Computed values

When tetragonal Ba2UCrO6 (P4/mmm) (P4/mmm-type order, 67% pairs of dissimilar atoms) is calculated with r2SCAN meta-GGA (remark: doubtful: it includes the strain energy of another functional's geometry), the energy difference ΔE with respect to the Fm-3m ordered configuration is 68.83 meV per atom.